DFT results

| compound | space group | system | expt. | theory | remark | result |
|---|---|---|---|---|---|---|
| La2Cu3GaAl4 | P-4m2 | - | - | r²SCAN | - | quadrupole coupling size (Ga) 26.0 MHz; highest NQR line (Ga) 13.0 MHz |
| rutile IrO2 | - | +1.12% shear strain between [100] and [001] | unstrained IrO2 (rutile, P42/mnm): highest zone-centre phonon = 752 cm⁻¹ (A1g, highest of Raman-active modes only, Raman scattering) | r²SCAN | without LO-TO splitting | top optical phonon 755 cm⁻¹ |
| PdLaCaSi2 | C2/m, no. 12 | - | - | r²SCAN | - | mean interband ε2 from 800 to 2500 nm 22 |
| dhcp Co | P6_3/mmc, no. 194 | - | - | GGA-PBEsol | - | plasma energy (carriers by spin, majority) 5.0 eV; states at Fermi level (carriers by spin, majority) 0.15 per eV per atom; electron phonon coupling lambda (carriers by spin, majority) 0.068; transport electron phonon coupling (carriers by spin, majority) 0.063; plasma energy (carriers by spin, minority) 3.7 eV; states at Fermi level (carriers by spin, minority) 0.69 per eV per atom |